Computed values

Formula  Symmetry  Method  Compression modulus [GPa]
MgTi2MnIr2Ga2  #115  r2SCAN  169